We ran HSE06 with independent particles on Sr₂La₂MgTi₃O₁₂ (P1, triclinic) and found that its Abbe number on HSE06's bands is 27.8, its electronic permittivity by independent particles on HSE06's bands is 4.43 and its absorption coefficient at 193 nm on HSE06's bands is 67.73 per μm.